compound; symmetry; case; functional; remark; result
Ba2Sr6MnTi7O24; Cmm2, No. 35; -; r2SCAN+U; -; "electron density-of-states effective mass 3.9 m₀; conduction band effective density of states Nc at 300 K 1.9e+20 cm^-3; energy difference from the first conduction band to the next with the same spin 0.00 eV; hole effective mass 2.0 m₀; hole DOS effective mass 4.8 m₀; effective density of states at the valence band edge at 300 K 2.6e+20 cm^-3"
InAu2Sb; P4/mmm, No. 123; -0.5% uniaxial strain parallel to [100]; PET-MAD-S 1.6 (machine-learned potential); -; "E(ε) − E(0) -0.068 meV/atom; uniaxial normal stress (compression negative) 0.162 GPa"
RuP3; P-1, No. 2; H in an interstitial position (H_i); HSE06; -; "ε(+1/−1) − Ev 1.64 eV; Ec − ε(+1/−1) 0.29 eV"
Rb4NaZn3F12; Im-3m, No. 229; -; r2SCAN; -; "reflectivity for light of wavelength 450 nm 9 %; reflectivity for light of wavelength 550 nm 3 %; reflectivity for light of wavelength 633 nm 3 %; reflectivity for light of wavelength 650 nm 2 %"
SnFBr; P21/m, No. 11; -; rVV10; -; mean atomic volume 26.0 Å3/atom
SrRhAl6; P4/mmm, No. 123; -; r2SCAN; -; "volume-normalised absorption cross-section of a small spherical particle in water over 400–700 nm 17 μm²/μm³; volume-normalised absorption cross-section of a small spherical particle in water over 700–1350 nm 6.1 μm²/μm³"
Ba2Ag5BiS6; C2/m; -; r2SCAN; -; "mh* along b 0.81 m₀; hole effective mass mh* at 10° from [100] 2.7 m₀; valence-band hole effective mass at an angle of 10° to the reciprocal axis c* 6.0 m₀"
Zr4Nb2C3S3; C2/c, No. 15; -; r2SCAN; -; "nearest-neighbour Nb–C distance 2.23 Å; nearest-neighbour Zr–C distance 2.31 Å; nearest-neighbour Zr–S distance 2.66 Å"
Mn2AsPO7; Cm, No. 8; -; r2SCAN+U; -; "absolute value of the nuclear quadrupole coupling constant of arsenic 135 MHz; highest nuclear quadrupole resonance frequency of arsenic 67.5 MHz; principal component of the electric field gradient at the phosphorus site 5.47 ×10²¹ V/m²; asymmetry parameter η of the P EFG tensor 0.03"
Cu2Zn0.25Mg0.75SiS4; Pmn21, No. 31; random substitutional alloy; r2SCAN; -; "avg. NN spacing (Zn–S) 2.36 Å; avg. NN spacing (Mg–S) 2.46 Å"
Er4Ir7Ge6; Im-3m; -; r2SCAN; -; Fermi-level density of states 0.29 per eV per atom
BaB2Se6; Cmce, No. 64; neutral vacancy on the Se sublattice (V_Se), Wyckoff position 16g (0.21, 0.19, 0.59), Se-rich limit; r2SCAN; -; ΔEf 1.15 eV
MgInGa2; Cmcm, No. 63; -; r2SCAN; -; formation energy from the elements -0.01 eV/atom
Ti3NbMoGa3; P4mm; -; SevenNet-l3i5 (machine-learned potential); doubtful: it relaxed to a cell whose proportions differ from the given one's by over 8%; "Voigt–Reuss–Hill shear modulus 34.25 GPa; E_Hill 94.83 GPa; elastic modulus C11 154.8 GPa; elastic modulus C12 125.0 GPa; elastic modulus C13 123.4 GPa; elastic modulus C33 179.0 GPa"
hexagonal InN(10-10)/monoclinic BiO2(100) interface; -; -; r2SCAN+rVV10 with HSE06 band edges; -; "valence-band edge of InN above that of BiO2 0.496 eV; conduction-band edge of InN above that of BiO2 -1.13 eV"
CuZn2(AsO4)2; P-1, No. 2; -; r2SCAN+U; -; formation energy from the elements -1.49 eV/atom